HSE06 + SOC gives HfTiS6 (Pm) a undoped Seebeck coefficient (best conducting, 900 K) of -161 μV/K, a undoped Seebeck coefficient (second, 900 K) of 474 μV/K and a undoped Seebeck coefficient (third, 900 K) of 263 μV/K.
r²SCAN predicts that Zr2GaN (P63/mmc) (on the lattice of Ti2GaN) has a density of states within about 0.2 eV of the Fermi level of 0.252 states/eV per atom.
r²SCAN predicts that Nb8W5Ir3 (Pmmm) has a net moment of 0.0 μB/atom.
HSE06 predicts that manganese incorporated on the strontium sublattice in delta′-strontium metasilicate (P21/c) (4e site (0.26, 0.59, 0.34)) (remark: further charges may be stable) has a transition level above valence band (+1/0) of 1.38 eV, a transition level below conduction band (+1/0) of 5.13 eV, a transition level above valence band (0/-2) of 5.63 eV and a transition level below conduction band (0/-2) of 0.88 eV.
HSE06 + SOC predicts that conduction-band electrons in SrMgGe2O6 (C2/c) has a Seebeck coefficient at 300 K (doping 1e+18 per cm³) of -373 μV/K, a Seebeck coefficient at 300 K (doping 1e+19 per cm³) of -185 μV/K and a Seebeck coefficient at 300 K (doping 1e+20 per cm³) of -55 μV/K.
r2SCAN+rVV10 with HSE06 band edges gives the TiN (100)–1L-GeS interface (remark: this method failed a lab check: a barrier's change between two contacts, against spectra) an electron barrier of 0.323 eV and a hole barrier of 2.08 eV.
r²SCAN gives HfTi4Os (C2/m) a wavelength (dip in reflectance) of 690 nm and a reflectance (dip in reflectance) of 50 %.
r2SCAN+U gives Sr2CrVO6 (Fm-3m) a shear modulus of 115 GPa, a Young's modulus of 286 GPa, a Poisson ratio of 0.24, a density of 5.49 g/cm³, a hydrostatic bulk modulus of 185 GPa and a universal anisotropy index of 0.03.
r²SCAN gives Na4ReN3 (Cc) a gap slope with pressure of -9.1 meV/GPa, a theoretical gap slope with log volume of 0.41 eV, a theoretical least direct gap slope with log volume of 0.01 eV and a hydrostatic bulk modulus of 44.5 GPa.
PBEsol gives TiNbWN3 (Cm) a bulk modulus of 348 GPa.
r²SCAN predicts that SrCa2Tl4O9 (R32) has an energy of formation of -1.6 eV/atom.
r2SCAN+U predicts that Li3FeV(PO4)2(OH)2 (P1) has a mean electron mass of 33.00 m_e.
r²SCAN predicts that Mg7AlO7 (P4/mmm) has a bulk modulus of 142 GPa.
r²SCAN predicts that Sc3TaNb2C6 (C2/m) has a reflectance (450 nm) of 40 %, a reflectance (550 nm) of 46 %, a reflectance (633 nm) of 47 % and a reflectance (650 nm) of 48 %.
r²SCAN gives IrCuGaAl (Cmme) an interband ε2 (3 eV) of 20 and an interband ε2 (5 eV) of 11.
r2SCAN+U gives NiTiTeO6 (P-31c) (calculated at 600 K) a lattice thermal conductivity (a) of 3.9 W/(m K), a lattice thermal conductivity (b) of 3.9 W/(m K) and a lattice thermal conductivity (c) of 3.4 W/(m K).